Calculated properties

| crystal | symmetry | system | functional | remark | total magnetic moment per atom [μ_B/atom] | measured |
|---|---|---|---|---|---|---|
| MnPoI6 | P-31m | - | r²SCAN+U+rVV10 | - | 0.00 | - |
| LaCoNiAs2 | - | thin film exposing the (100) face, about 8 Å thick, with Nd for the outermost La | DFT (PBEsol) | - | 0.44 | - |
| SrIn2I8 | C2 | - | r²SCAN+rVV10 | - | 0.00 | - |
| YMnGe | P4/nmm | - | DFT (PBEsol) | - | 0.65 | - |
| Cr2Se2S | Pna21 | - | r²SCAN+rVV10 | - | 1.20 | - |
| Sn13Ge4 | Fd-3m | - | r2SCAN meta-GGA | - | 0.00 | - |
| KBa2BiI2 | P4/mmm | - | r²SCAN+rVV10 | - | 0.00 | - |
| Mg4Te3S | Pmm2 | - | r²SCAN+rVV10 | - | 0.00 | - |
| TlGaUCl6 | P-31c | - | r²SCAN+U | - | 0.22 | - |
| MoRe3C2 | P-6m2 | - | r2SCAN meta-GGA | - | 0.00 | - |
| CaIrO3-type ferric oxide | - | - | r²SCAN+U | - | 0.00 | Fe2O3 (γ, spinel with vacant octahedral sites, Fd-3m): saturation moment per atom = 0.495 μB (per Fe8/3O4 formula unit) |
| Ru9Pd7As48 | R-3 | - | r2SCAN meta-GGA | - | 0.00 | - |
| Zn2InSbO6 | R3 | - | r2SCAN meta-GGA | - | 0.00 | - |
| Rb2HgSnSe4 | I-42m | - | r2SCAN meta-GGA | - | 0.00 | - |
| PtHfO4 | Cmmm | - | r2SCAN meta-GGA | - | 0.00 | - |
| AcNb3O9 | P212121 | - | r2SCAN meta-GGA | - | 0.00 | - |
| YbCr2Si2 | I4/mmm | - | r2SCAN meta-GGA | - | 0.06 | - |
| ZrMnNi4 | F-43m | - | r2SCAN meta-GGA | - | 0.85 | - |
| RbPdAlF6 | Pnma | - | r2SCAN meta-GGA | - | 0.00 | - |
| HfV2Ga4 | I4/mmm | - | r2SCAN meta-GGA | - | 0.00 | - |
| LaCr(PO4)2 | P-3 | - | r²SCAN+U | - | 0.25 | - |
| NaLi2HfF8 | I-4 | - | r2SCAN meta-GGA | - | 0.08 | - |
| Hf2TiPt3Zn3 | Pnma | - | r2SCAN meta-GGA | - | 0.00 | - |
| CsCl-type TmAu | - | - | PBEsol+U | - | 0.72 | - |
| CaNiGe | P21/c | - | r2SCAN meta-GGA | - | 0.00 | - |
| NiFe2(PO4)2 | P21/c | - | r²SCAN+U | - | 0.15 | - |
| FeNiF6 | R-3 | at 4 GPa | r2SCAN meta-GGA | - | 0.75 | - |
| Cs3KNp2Te6 | C2/m | - | r²SCAN+rVV10 | - | 0.00 | - |
| Rb4PuF10 | P4/m | - | r2SCAN meta-GGA | - | 0.13 | - |
| VMoWS4 | Cm | - | r2SCAN meta-GGA | not the ground state | 0.41 | - |
| tetragonal zircon bismuth vanadate | I41/amd | - | r²SCAN+rVV10 | - | 0.00 | - |
| K5TiCl8 | Cmmm | - | r²SCAN+U+rVV10 | - | 0.07 | - |